Calculated properties

BaCO₃ in R3m, no. 160, hole-type charge carriers
functional: HSE06 + SOC
Seebeck coefficient S at T = 300 K and doping concentration 1e+18 cm⁻³: 642 uV/K
Seebeck coefficient S at T = 300 K and doping concentration 1e+19 cm⁻³: 445 uV/K
Seebeck coefficient S at T = 300 K and doping concentration 1e+20 cm⁻³: 252 uV/K
Seebeck coefficient S at T = 300 K and doping concentration 1e+21 cm⁻³: 95 uV/K

AgAu₃S₂ in R-3m, no. 166, hole-type charge carriers
functional: HSE06 + SOC
Seebeck coefficient S at T = 300 K and doping concentration 1e+18 cm⁻³: 419 uV/K
Seebeck coefficient S at T = 300 K and doping concentration 1e+19 cm⁻³: 240 uV/K
Seebeck coefficient S at T = 300 K and doping concentration 1e+20 cm⁻³: 136 uV/K
Seebeck coefficient S at T = 300 K and doping concentration 1e+21 cm⁻³: 87 uV/K

Li₄Ca₃Si₂N₆ in C2/m, no. 12, hole-type charge carriers
functional: r²SCAN + SOC
Seebeck coefficient S at T = 300 K and doping concentration 1e+18 cm⁻³: 589 uV/K
Seebeck coefficient S at T = 300 K and doping concentration 1e+19 cm⁻³: 392 uV/K
Seebeck coefficient S at T = 300 K and doping concentration 1e+20 cm⁻³: 204 uV/K
Seebeck coefficient S at T = 300 K and doping concentration 1e+21 cm⁻³: 55 uV/K

cubic TlI, hole-type charge carriers
functional: r²SCAN + SOC
remark: The undoped crystal's own electrons and holes change the coefficient by 10 μV/K or more up to 10¹⁸ per cm³ at 900 K, and the second set's often at heavier doping and lower temperature too. Those values hang on the gap, and on giving electrons and holes the same relaxation time. r2SCAN usually makes a gap too narrow. HSE06 gives these bands a gap of 1.26 eV
Seebeck coefficient S at T = 300 K and doping concentration 1e+18 cm⁻³: 654 uV/K
Seebeck coefficient S at T = 300 K and doping concentration 1e+19 cm⁻³: 460 uV/K
Seebeck coefficient S at T = 300 K and doping concentration 1e+20 cm⁻³: 292 uV/K
Seebeck coefficient S at T = 300 K and doping concentration 1e+21 cm⁻³: 148 uV/K

BaSe₂S in P-42₁m, no. 113, electrons in the conduction band
functional: r²SCAN + SOC
Seebeck coefficient S at T = 300 K and doping concentration 1e+18 cm⁻³: -472 uV/K
Seebeck coefficient S at T = 300 K and doping concentration 1e+19 cm⁻³: -278 uV/K
Seebeck coefficient S at T = 300 K and doping concentration 1e+20 cm⁻³: -111 uV/K
Seebeck coefficient S at T = 300 K and doping concentration 1e+21 cm⁻³: -47 uV/K

Ag₂S in Cmcm, no. 63, electrons in the conduction band
functional: HSE06 + SOC
Seebeck coefficient S at T = 300 K and doping concentration 1e+18 cm⁻³: -403 uV/K
Seebeck coefficient S at T = 300 K and doping concentration 1e+19 cm⁻³: -213 uV/K
Seebeck coefficient S at T = 300 K and doping concentration 1e+20 cm⁻³: -73 uV/K
Seebeck coefficient S at T = 300 K and doping concentration 1e+21 cm⁻³: -38 uV/K

SnS in P-1, no. 2, hole-type charge carriers
functional: HSE06 + SOC
Seebeck coefficient S at T = 300 K and doping concentration 1e+18 cm⁻³: 414 uV/K
Seebeck coefficient S at T = 300 K and doping concentration 1e+19 cm⁻³: 227 uV/K
Seebeck coefficient S at T = 300 K and doping concentration 1e+20 cm⁻³: 93 uV/K
Seebeck coefficient S at T = 300 K and doping concentration 1e+21 cm⁻³: 21 uV/K

Al₂SeS₂ in I4₁md, no. 109, electrons in the conduction band
functional: r²SCAN + SOC
Seebeck coefficient S at T = 300 K and doping concentration 1e+18 cm⁻³: -373 uV/K
Seebeck coefficient S at T = 300 K and doping concentration 1e+19 cm⁻³: -186 uV/K
Seebeck coefficient S at T = 300 K and doping concentration 1e+20 cm⁻³: -56 uV/K

CsTbS₂ in P6₃/mmc, no. 194, hole-type charge carriers
functional: r²SCAN + SOC
Seebeck coefficient S at T = 300 K and doping concentration 1e+18 cm⁻³: 578 uV/K
Seebeck coefficient S at T = 300 K and doping concentration 1e+19 cm⁻³: 381 uV/K
Seebeck coefficient S at T = 300 K and doping concentration 1e+20 cm⁻³: 192 uV/K
Seebeck coefficient S at T = 300 K and doping concentration 1e+21 cm⁻³: 66 uV/K

Mg₂PtSi in P6₃/mmc, no. 194, electrons in the conduction band
functional: HSE06 + SOC
Seebeck coefficient S at T = 300 K and doping concentration 1e+18 cm⁻³: 1 uV/K
Seebeck coefficient S at T = 300 K and doping concentration 1e+19 cm⁻³: 1 uV/K
Seebeck coefficient S at T = 300 K and doping concentration 1e+20 cm⁻³: 1 uV/K
Seebeck coefficient S at T = 300 K and doping concentration 1e+21 cm⁻³: 1 uV/K

HfTi2O6 in C2/m, electrons
functional: r²SCAN + SOC
Seebeck coefficient S at T = 300 K and doping concentration 1e+18 cm⁻³: -589 uV/K
Seebeck coefficient S at T = 300 K and doping concentration 1e+19 cm⁻³: -392 uV/K
Seebeck coefficient S at T = 300 K and doping concentration 1e+20 cm⁻³: -210 uV/K
Seebeck coefficient S at T = 300 K and doping concentration 1e+21 cm⁻³: -84 uV/K

BaPtF in R-3m, holes
functional: HSE06 + SOC
Seebeck coefficient S at T = 300 K and doping concentration 1e+18 cm⁻³: 697 uV/K
Seebeck coefficient S at T = 300 K and doping concentration 1e+19 cm⁻³: 499 uV/K
Seebeck coefficient S at T = 300 K and doping concentration 1e+20 cm⁻³: 302 uV/K
Seebeck coefficient S at T = 300 K and doping concentration 1e+21 cm⁻³: 119 uV/K

portlandite (Ca(OH)₂), hole-type charge carriers
functional: r²SCAN + SOC
Seebeck coefficient S at T = 300 K and doping concentration 1e+18 cm⁻³: 695 uV/K
Seebeck coefficient S at T = 300 K and doping concentration 1e+19 cm⁻³: 497 uV/K
Seebeck coefficient S at T = 300 K and doping concentration 1e+20 cm⁻³: 302 uV/K
Seebeck coefficient S at T = 300 K and doping concentration 1e+21 cm⁻³: 127 uV/K

pyrochlore-type Sc₂Si₂O₇, electrons in the conduction band
functional: HSE06 + SOC
Seebeck coefficient S at T = 300 K and doping concentration 1e+18 cm⁻³: -748 uV/K
Seebeck coefficient S at T = 300 K and doping concentration 1e+19 cm⁻³: -549 uV/K
Seebeck coefficient S at T = 300 K and doping concentration 1e+20 cm⁻³: -353 uV/K
Seebeck coefficient S at T = 300 K and doping concentration 1e+21 cm⁻³: -172 uV/K

HfSe3 in P21/m, electrons
functional: r²SCAN + SOC
remark: The undoped crystal's own electrons and holes change the coefficient by 10 μV/K or more up to 10¹⁹ per cm³ at 600 K and up to 10²⁰ at 900 K, and the second set's often at heavier doping and lower temperature too. Those values hang on the gap, and on giving electrons and holes the same relaxation time. r2SCAN usually makes a gap too narrow. HSE06 gives these bands a gap of 0.79 eV
Seebeck coefficient S at T = 300 K and doping concentration 1e+18 cm⁻³: -590 uV/K
Seebeck coefficient S at T = 300 K and doping concentration 1e+19 cm⁻³: -393 uV/K
Seebeck coefficient S at T = 300 K and doping concentration 1e+20 cm⁻³: -198 uV/K
Seebeck coefficient S at T = 300 K and doping concentration 1e+21 cm⁻³: -48 uV/K

Ba4PtO6 in R-3c, holes
functional: r²SCAN + SOC
Seebeck coefficient S at T = 300 K and doping concentration 1e+18 cm⁻³: 608 uV/K
Seebeck coefficient S at T = 300 K and doping concentration 1e+19 cm⁻³: 411 uV/K
Seebeck coefficient S at T = 300 K and doping concentration 1e+20 cm⁻³: 224 uV/K
Seebeck coefficient S at T = 300 K and doping concentration 1e+21 cm⁻³: 82 uV/K

Sn(SCN)F in Pnma, no. 62, hole-type charge carriers
functional: r²SCAN + SOC
Seebeck coefficient S at T = 300 K and doping concentration 1e+18 cm⁻³: 600 uV/K
Seebeck coefficient S at T = 300 K and doping concentration 1e+19 cm⁻³: 403 uV/K
Seebeck coefficient S at T = 300 K and doping concentration 1e+20 cm⁻³: 218 uV/K
Seebeck coefficient S at T = 300 K and doping concentration 1e+21 cm⁻³: 75 uV/K

BaLa2Ti3O10 in Cmcm, electrons
functional: r²SCAN + SOC
Seebeck coefficient S at T = 300 K and doping concentration 1e+18 cm⁻³: -481 uV/K
Seebeck coefficient S at T = 300 K and doping concentration 1e+19 cm⁻³: -283 uV/K
Seebeck coefficient S at T = 300 K and doping concentration 1e+20 cm⁻³: -93 uV/K
Seebeck coefficient S at T = 300 K and doping concentration 1e+21 cm⁻³: -33 uV/K

Ba₃AlP₃ in Cmce, no. 64, hole-type charge carriers
functional: r²SCAN + SOC
remark: The undoped crystal's own electrons and holes change the coefficient by 10 μV/K or more up to 10¹⁸ per cm³ at 900 K, and the second set's often at heavier doping and lower temperature too. Those values hang on the gap, and on giving electrons and holes the same relaxation time. r2SCAN usually makes a gap too narrow. HSE06 gives these bands a gap of 1.31 eV
Seebeck coefficient S at T = 300 K and doping concentration 1e+18 cm⁻³: 582 uV/K
Seebeck coefficient S at T = 300 K and doping concentration 1e+19 cm⁻³: 385 uV/K
Seebeck coefficient S at T = 300 K and doping concentration 1e+20 cm⁻³: 196 uV/K
Seebeck coefficient S at T = 300 K and doping concentration 1e+21 cm⁻³: 62 uV/K

Ba₂InO₃Br in P4/nmm, no. 129, electrons in the conduction band
functional: r²SCAN + SOC
Seebeck coefficient S at T = 300 K and doping concentration 1e+18 cm⁻³: -371 uV/K
Seebeck coefficient S at T = 300 K and doping concentration 1e+19 cm⁻³: -185 uV/K
Seebeck coefficient S at T = 300 K and doping concentration 1e+20 cm⁻³: -57 uV/K

SrHf(AsO4)2 in C2/m, holes
functional: r²SCAN + SOC
Seebeck coefficient S at T = 300 K and doping concentration 1e+18 cm⁻³: 743 uV/K
Seebeck coefficient S at T = 300 K and doping concentration 1e+19 cm⁻³: 545 uV/K
Seebeck coefficient S at T = 300 K and doping concentration 1e+20 cm⁻³: 347 uV/K
Seebeck coefficient S at T = 300 K and doping concentration 1e+21 cm⁻³: 156 uV/K

Ca₃SbAs in Pmmn, no. 59, electrons in the conduction band
functional: r²SCAN + SOC
remark: The undoped crystal's own electrons and holes change the coefficient by 10 μV/K or more up to 10¹⁸ per cm³ at 900 K, and the second set's often at heavier doping and lower temperature too. Those values hang on the gap, and on giving electrons and holes the same relaxation time. r2SCAN usually makes a gap too narrow. HSE06 gives these bands a gap of 1.19 eV
Seebeck coefficient S at T = 300 K and doping concentration 1e+18 cm⁻³: -432 uV/K
Seebeck coefficient S at T = 300 K and doping concentration 1e+19 cm⁻³: -247 uV/K
Seebeck coefficient S at T = 300 K and doping concentration 1e+20 cm⁻³: -144 uV/K
Seebeck coefficient S at T = 300 K and doping concentration 1e+21 cm⁻³: -60 uV/K

BaLaCuSeS₂ in Cmcm, no. 63, hole-type charge carriers
functional: r²SCAN + SOC
Seebeck coefficient S at T = 300 K and doping concentration 1e+18 cm⁻³: 542 uV/K
Seebeck coefficient S at T = 300 K and doping concentration 1e+19 cm⁻³: 348 uV/K
Seebeck coefficient S at T = 300 K and doping concentration 1e+20 cm⁻³: 182 uV/K
Seebeck coefficient S at T = 300 K and doping concentration 1e+21 cm⁻³: 84 uV/K

hexagonal YGaO₃ in P6₃cm, no. 185, electrons in the conduction band
functional: HSE06 + SOC
Seebeck coefficient S at T = 300 K and doping concentration 1e+18 cm⁻³: -374 uV/K
Seebeck coefficient S at T = 300 K and doping concentration 1e+19 cm⁻³: -185 uV/K
Seebeck coefficient S at T = 300 K and doping concentration 1e+20 cm⁻³: -56 uV/K